| Compound | Space group | Theory | Frequency of the highest polar LO mode [cm^-1] |
|---|---|---|---|
| MnCu4Si2S7 | C2, No. 5 | r2SCAN and PBEsol+U | 551 |
| KSbF4 | Pmmn | r2SCAN | 569 |